Calculated properties

Within GGA-PBEsol, InAuAgSn (space group P3m1, trigonal) (on the lattice of InAuPdSn) is found to have a resistivity ρ at 300 K of 11.0 μΩ cm.

Within r2SCAN+rVV10, Rb₃NbTe₄ (space group I-43m, cubic) is found to have a formation energy per atom of -0.95 eV atom⁻¹.

Na₂Be₅As₄ (space group Imm2, orthorhombic) was studied in GGA-PBE, where its ρ equals 3.54 g/cm3, its ΔE vs. competing phases equals 58 meV atom⁻¹, its atomisation energy per atom equals 3.18 eV atom⁻¹ and its density of states at the Fermi level equals 0.05 per eV per atom.

K2AgSb (space group Cmcm) was studied in HSEsol, where its formation energy per atom equals -0.45 eV atom⁻¹.